| Formula | Space group | Method | Position of the strongest infrared absorption line [cm⁻¹] | Maximum IR mode intensity [km/mol per formula unit] | Total IR intensity per unit volume [km/mol per Å³] | IR intensity ratio I$_{max}$/ΣI [%] | Maximum zone-center phonon frequency without the nonanalytic correction [cm⁻¹] |
|---|---|---|---|---|---|---|---|
| Al$_{5}$As$_{3}$Se$_{3}$ | #25 | r²SCAN | 360 | 789 | 14.76 | 20 | 425 |